Computed values

| compound | space group | theory | result |
|---|---|---|---|
| scandium(III) sulfide | Fddd | r2SCAN meta-GGA | volume of the conventional unit cell 1708 Å³; number of formula units Z 16 |
| Cu2ZnIn2Se4S | Cm | DFT (PBEsol) | conventional cell volume 460.9 Å³; number of formula units Z 2 |
| Cu3Au-type Ni3Sn | - | r2SCAN meta-GGA | unit cell volume (4 atoms) 50.30 Å³; volume per atom 12.57 Å³ |
| Sr | Fm-3m | r²SCAN+D3(BJ) | volume of the conventional unit cell (4 atoms) 221.6 Å³; volume per atom 55.39 Å³ |
| SnPb2SiGe4 | Amm2 | PET-MAD-S 1.6 (machine-learned potential) | volume of the unit cell 454.8 Å³; number of formula units Z 2 |
| InGaB2P4 | Amm2 | HSE06 hybrid DFT | volume of the conventional unit cell 267.6 Å³; number of formula units Z 2 |
| AgCuZnTiSe4 | I-4 | r2SCAN meta-GGA | volume of the unit cell 374.8 Å³; number of formula units Z 2 |
| Li8Sb2O8(O2) | Pc | r2SCAN meta-GGA | cell volume (Z = 4) 732.8 Å³; volume per atom 9.160 Å³ |
| Ca3Cu2Al4 | C2/m | r2SCAN meta-GGA | unit cell volume (18 atoms) 393.8 Å³ |
| tin(II) bromide | P63/m | r2SCAN meta-GGA | cell volume V 613.1 Å³; number of formula units Z 6 |
| ScAsTe | P4/nmm | r2SCAN meta-GGA | unit cell volume (6 atoms) 134.2 Å³ |
| Y2Cu2O5 | Pna21 | r2SCAN meta-GGA | unit-cell volume (Z = 4) 471.6 Å³ |
| Ca2Mn3As2O2 | I-4m2 | DFT (PBEsol) | cell volume V 263.3 Å³; number of formula units Z 2; volume per atom 14.63 Å³ |
| DyHo2YN4 | P2/m | r2SCAN meta-GGA | cell volume (Z = 1) 115.6 Å³; volume per atom 14.45 Å³ |
| Y3Sc2AlN6 | Cm | r2SCAN meta-GGA | conventional cell volume 304.6 Å³; number of atoms in the cell 24 |
| Cd2AsCl | R3m | PET-MAD-S 1.6 (machine-learned potential) | unit cell volume (hexagonal axes, 12 atoms) 351.3 Å³; volume per atom 29.27 Å³ |
| La3B2 | P4/mbm | r2SCAN meta-GGA | cell volume 2015 Å³; number of formula units Z 16 |
| tungsten trisulfide | P4/ncc | DFT (PBE) | unit-cell volume 444.6 Å³; number of formula units Z 4 |
| rock-salt GaN | Fm-3m | DFT-LDA | unit-cell volume (Z = 4) 74.56 Å³ |
| SnSiO4 | P2 | SevenNet-0 (machine-learned potential) | unit cell volume 297.6 Å³; number of formula units Z 3 |
| A15 V3Au | Pm-3n | r²SCAN+SOC | unit cell volume 113.0 Å³; number of formula units Z 2 |
| Sr2RuSnO6 | P4/mmm | MACE-MPA-0 (machine-learned potential) | volume of the unit cell 132.9 Å³; number of atoms in the cell 10 |
| CaMgPb2P4 | Aem2 | r2SCAN meta-GGA | cell volume 921.0 Å³; number of atoms in the cell 32 |
| Ru4AlGe5 | Amm2 | PET-OMat-S (machine-learned potential) | unit cell volume 293.1 Å³; number of formula units Z 2; volume per atom 14.66 Å³ |
| BiSbSeTe2 | P21/m | PBE+D3(BJ) | cell volume V 306.1 Å³; number of atoms in the cell 10; volume per atom 30.61 Å³ |
| Ag3Co2F7 | Imm2 | r²SCAN+U | unit cell volume 315.4 Å³; number of formula units Z 2 |
| Mg2Y | P6/mmm | DFT-LDA | volume of the unit cell 73.10 Å³; number of atoms in the cell 3 |
| yttrium fluoroselenide | R-3m | PET-OMat-S (machine-learned potential) | volume of the unit cell (hexagonal axes, 18 atoms) 401.5 Å³; volume per atom 22.30 Å³ |
| yttrium hafnate pyrochlore | - | r2SCAN meta-GGA | volume of the conventional unit cell 1144 Å³; number of atoms in the cell 88 |
| Zr4Se7S | R3m | HSE06 hybrid DFT | cell volume V (hexagonal axes) 939.6 Å³; number of formula units Z 3; volume per atom 26.10 Å³ |
| CsAuSe4 | C2/m | r²SCAN+rVV10 | unit cell volume 362.2 Å³; number of atoms in the cell 12 |
| TiTaCu2 | P4/nmm | r2SCAN meta-GGA | conventional cell volume 116.6 Å³; number of atoms in the cell 8; volume per atom 14.58 Å³ |